Calculated properties

[optB88-vdW] MgLaAgSn2 (I-4m2): unit cell volume = 261.0 Å³, number of formula units Z = 2, volume per atom = 26.10 Å³